Simulation summary

Calculations on C2H10Cl2N2 in #14 with r²SCAN+rVV10 yield a modulus of rigidity of 8.6 GPa, a Young's modulus of 22.8 GPa, a Poisson coefficient of 0.32, a D_calc of 1.51 g/cm³, a B of 20.9 GPa and a universal elastic anisotropy index of 0.57.
With r²SCAN+U, we obtain for NiAlO2 in #21 a modulus of rigidity of 35 GPa and a Young's modulus of 95 GPa.
Calculations on TiVB4 in #191 with r2SCAN yield a modulus of rigidity of 262 GPa, a Young's modulus of 598 GPa, a Poisson coefficient of 0.14, a D_calc of 4.84 g/cm³, a B of 274 GPa and a universal elastic anisotropy index of 0.12.
With r2SCAN, we obtain for TiMoAs in #189 a modulus of rigidity of 91.9 GPa, a Young's modulus of 238 GPa, a Poisson coefficient of 0.30, a D_calc of 7.82 g/cm³, a B of 195 GPa and a universal elastic anisotropy index of 0.12.
Calculations on BaCuGe in #198 with r2SCAN yield a modulus of rigidity of 22.4 GPa, a Young's modulus of 58.7 GPa, a Poisson coefficient of 0.31, a D_calc of 6.01 g/cm³, a B of 51.6 GPa and a universal elastic anisotropy index of 0.16.
Calculations on Nb2B3 in Cmcm with r2SCAN yield a modulus of rigidity of 220 GPa, a Young's modulus of 527 GPa, a Poisson coefficient of 0.20, a D_calc of 7.19 g/cm³, a B of 288 GPa and a universal elastic anisotropy index of 0.10.
Calculations on Ag6PtF12 in #148 with r2SCAN yield a modulus of rigidity of 10.5 GPa, a Young's modulus of 29.7 GPa, a Poisson coefficient of 0.42, a D_calc of 6.28 g/cm³, a B of 63.1 GPa and a universal elastic anisotropy index of 0.42.
With r²SCAN+rVV10, we obtain for K4Ag18Te11 in #225 a modulus of rigidity of 17 GPa and a Young's modulus of 44 GPa.
With r²SCAN+D4, we obtain for Sb4As2Te3 in #164 a modulus of rigidity of 25 GPa and a Young's modulus of 60 GPa.
Calculations on CaTeO4 in I41/a with r2SCAN yield a modulus of rigidity of 41.2 GPa, a Young's modulus of 107 GPa, a Poisson coefficient of 0.29, a D_calc of 4.87 g/cm³, a B of 85.2 GPa and a universal elastic anisotropy index of 0.57.
With r2SCAN, we obtain for NbNi4Cu in F-43m a modulus of rigidity of 104 GPa, a Young's modulus of 270 GPa, a Poisson coefficient of 0.30, a D_calc of 9.18 g/cm³, a B of 223 GPa and a universal elastic anisotropy index of 0.15.
With r2SCAN, we obtain for La5TaN6 in #12 a modulus of rigidity of 76.0 GPa, a Young's modulus of 194 GPa, a Poisson coefficient of 0.28, a D_calc of 8.05 g/cm³, a B of 147 GPa and a universal elastic anisotropy index of 0.06.
With r²SCAN+rVV10, we obtain for ordered AlSb0.25As0.75 in #215 a modulus of rigidity of 40.7 GPa, a Young's modulus of 102 GPa, a Poisson coefficient of 0.26, a D_calc of 3.89 g/cm³, a B of 71.0 GPa and a universal elastic anisotropy index of 0.50.
With r2SCAN, we obtain for LiBH4 phase III a modulus of rigidity of 10 GPa and a Young's modulus of 24 GPa.
Calculations on RhCu2Zn5 in #139 with r²SCAN+rVV10 yield a modulus of rigidity of 57 GPa and a Young's modulus of 151 GPa.
Calculations on Y2Ti2O5S2 in #139 with r2SCAN yield a modulus of rigidity of 67.5 GPa, a Young's modulus of 175 GPa, a Poisson coefficient of 0.29, a D_calc of 4.25 g/cm³, a B of 140 GPa and a universal elastic anisotropy index of 0.65.